Calculated properties

## Mo0.25W0.75S2/molybdenum ditelluride vdW heterojunction
r²SCAN+rVV10 results
binding energy per unit area: 17.46 meV/Å^2
interlayer distance d: 3.661 Å
interfacial dipole: 0.077 eV

## Sb2Te3 on WSi2N4
r²SCAN+rVV10 results
binding energy per unit area: 16.37 meV/Å^2
interlayer distance d: 3.541 Å
interfacial dipole: 0.144 eV